Computed values

Task: estimate the HSE06 result for Eu3S8Si2 (R-3c).
Answer: computed band gap in one spin channel 4.24 eV

Q: What does RPBE give for B2Ta2W (001) (Pmmn) (remark: on (001), next to B and Ta)?
A: The RPBE energy barrier for N2 dissociation from the molecularly adsorbed state is 0.44 eV, the RPBE energy of the N2 dissociation transition state relative to the gas-phase molecule and clean surface is -1.31 eV and the final-state energy E_FS for N2 dissociation (adjacent fragments, RPBE) is -4.28 eV.

Task: estimate the r2SCAN+rVV10 with HSE06 band edges result for a P vacancy defect in HgNa4P2 (R-3m) (at the allowed chemical potentials that minimize its formation energy).
Answer: E_form (E_F at midgap) 1.01 eV

Q: What does r²SCAN give for As3La2Rh4Ti (P-4m2)?
A: The ε_2^inter(0.5 eV) is 45, the ε_2^inter(0.75 eV) is 26, the ε_2^inter(1 eV) is 20, the ε_2^inter(1.25 eV) is 20, the ε_2^inter(1.5 eV) is 17 and the ε_2^inter(2 eV) is 17.

Task: estimate the r²SCAN result for CoCuNiSi (F-43m).
Answer: average Bader volume of Co 10.7 Å^3, average Bader volume of Ni 10.9 Å^3, average Bader volume of Cu 9.9 Å^3 and average Bader volume of Si 11.4 Å^3

Task: estimate the r²SCAN result for EuNpO4 (C2/c).
Answer: absolute value of the spin moment μ_S at the Eu site (SOC included) 6.03 μB, absolute value of the spin moment μ_S at the Np site (SOC included) 1.53 μB and total spin moment M_spin with spin–orbit coupling (SOC) 7.85 μB per formula unit

Task: estimate the r²SCAN result for andalusite (Al2O5Si).
Answer: electron m* (∥ a) 0.46 m0, electron effective mass along the c axis 0.47 m0 and electron effective mass along b 0.49 m0

Q: What does r²SCAN give for Sr2Ag2O3 (Pmmn)?
A: The mean atomic volume is 16 Å³/atom.

Task: estimate the r2SCAN with HSE06 band edges result for Sb on O's site in Ca3SbBO3 (P63/mmc) (in the growth that favours it most) (remark: further charges may be stable).
Answer: E_f(q = +2, E_F = E_VBM) 1.83 eV, E_f(q = +1, E_F = E_VBM) 2.29 eV, E_f(q = 0, E_F = E_VBM) 4.33 eV and E_f(q = -1, E_F = E_VBM) 6.33 eV

Q: What does r²SCAN give for hcp Cd (P63/mmc)?
A: The product of resistivity and electron mean free path along the least favourable axis is 12.6 ×10⁻¹⁶ Ω m².

Q: What does r²SCAN give for the (110) surface of Ga2Se5 (I4/m)?
A: The E_vac − E_VBM is 5.8 eV.

Q: What does r²SCAN give for BaMgMoO5 (P-1)?
A: The ΔH_f is -2.8 eV atom⁻¹.

Task: estimate the r²SCAN result for Ca2In3Sn4 (C2/m).
Answer: real permittivity ε′ at 633 nm -24 and ε_2 at 633 nm 28

Task: estimate the r²SCAN result for InMnNi6 (P4/mmm).
Answer: absorption cross section per unit volume of a small sphere in water from 400 to 700 nm 15 μm²/μm³ and absorption cross section per unit volume of a small sphere in water from 700 to 1350 nm 4.6 μm²/μm³

Task: estimate the r²SCAN result for Au5La4Pt2 (P2/m).
Answer: closest Pt–Pt contact distance 2.74 Å, closest Pt–Au contact distance 2.76 Å, closest Au–Au contact distance 2.83 Å and closest La–Pt contact distance 2.99 Å

Task: estimate the PBEsol with spin–orbit coupling result for BLaPt2 (P6_222).
Answer: maximum phonon energy 80 meV

Task: estimate the sX-LDA result for Si7C (I-42m).
Answer: computed energy gap 0.6 eV

Q: What does HSE06 with spin–orbit coupling give for holes in Ag5(AsO4)F2 (Amm2)?
A: The Seebeck coefficient S at T = 600 K and doping concentration 1e+18 cm⁻³ is 736 μV K⁻¹, the Seebeck coefficient S at T = 600 K and doping concentration 1e+19 cm⁻³ is 538 μV K⁻¹, the Seebeck coefficient S at T = 600 K and doping concentration 1e+20 cm⁻³ is 340 μV K⁻¹ and the Seebeck coefficient S at T = 600 K and doping concentration 1e+21 cm⁻³ is 144 μV K⁻¹.

Q: What does r²SCAN give for YPtGa2 (Cmcm)?
A: The C11 is 210 GPa, the C12 is 82.0 GPa, the C13 is 114 GPa, the C22 is 203 GPa, the C23 is 53.8 GPa and the C33 is 160 GPa.

Q: What does r2SCAN with spin–orbit coupling give for Ga2TiV2 (P4/mbm)?
A: The orbital moment of Ti for c-axis magnetisation is -0.006 μB, the orbital moment of V for c-axis magnetisation is -0.021 μB, the orbital magnetic moment of titanium with spins along the a axis is -0.005 μB and the orbital magnetic moment of vanadium with spins along the a axis is -0.022 μB.

Q: What does r2SCAN+U give for Ba2Co4La2O11 (P2/m)?
A: The EFG asymmetry parameter η at the Ba site is 0.69 and the EFG asymmetry parameter η at the La site is 0.71.

Task: estimate the r²SCAN result for AgCN3O2 (Pbcm).
Answer: r²SCAN energy gap without spin-orbit interaction 2.73 eV

Task: estimate the vdW-DF2 result for Al5InPSb5 (P3m1).
Answer: elastic stiffness c44 22.72 GPa, Poisson's ratio (Voigt–Reuss–Hill average) 0.244, empirically estimated Vickers hardness 3.809 GPa, polycrystalline longitudinal sound velocity 4.365 km/s, S-wave velocity of the polycrystalline material 2.541 km/s and Debye temperature derived from elastic moduli 265.7 K

Task: estimate the r²SCAN result for neodymium oxyselenide (P-3m1).
Answer: m*_DOS (electrons) 0.99 m0, N_C (300 K) 2.5e+19 cm^-3, energy separation to the next conduction band 2.12 eV, hole effective mass m_h* 0.87 m0, valence band DOS mass 2.0 m0 and effective DOS N_v (T = 300 K) 6.9e+19 cm^-3

Task: estimate the r2SCAN+U result for gadolinium ferrite (Pnma).
Answer: gadolinium electric field gradient (V_zz) -14.3 ×10²¹ V/m², EFG asymmetry parameter η at the Gd site 0.22, Gd NQCC (absolute value) 440 MHz, maximum gadolinium nuclear quadrupole resonance (NQR) frequency 222 MHz, iron electric field gradient (V_zz) 1.29 ×10²¹ V/m² and EFG asymmetry parameter η at the Fe site 0.63

Q: What does r²SCAN give for AlCuPdRh (F-43m)?
A: The absorption cross section per unit volume of a small sphere in water from 400 to 700 nm is 17 μm²/μm³ and the absorption cross section per unit volume of a small sphere in water from 700 to 1350 nm is 5.4 μm²/μm³.

Task: estimate the r2SCAN with spin–orbit coupling result for FeGeHf (I4/mmm).
Answer: spin contribution to the magnetization 0.63 T

Q: What does TPSS give for a substitutional Te impurity at the Cl site in ClHOSr (P6_3mc) (site fraction 1/8)?
A: The total magnetic moment per cell is 1 μB and the largest atomic spin magnetic moment is 0.417 μB.

Task: estimate the r2SCAN with spin–orbit coupling result for Fe4HfSc (F-43m).
Answer: orbital magnetic moment of scandium with spins along the a axis -0.005 μB, orbital magnetic moment of hafnium with spins along the a axis -0.038 μB and orbital magnetic moment of iron with spins along the a axis 0.040 μB

Task: estimate the r²SCAN result for S4SbY5 (Immm).
Answer: plasma energy 4.85 eV, r.m.s. Fermi speed 6.90 ×10⁵ m/s, figure of merit ρ_0λ 15.6 ×10⁻¹⁶ Ω m², minimum plasma frequency 3.92 eV, maximum plasma energy ħω_p 5.66 eV and figure of merit ρλ along the optimal transport axis 12.2 ×10⁻¹⁶ Ω m²

Q: What does r2SCAN+U+rVV10 give for Br8FeK6 (I4/mmm)?
A: The saturation magnetic polarisation J_s is 0.087 T.

Task: estimate the GGA-PBEsol result for C3Si2Ti (I-4m2).
Answer: softest optical mode frequency at q = 0 (negative if unstable) 209.3 cm-1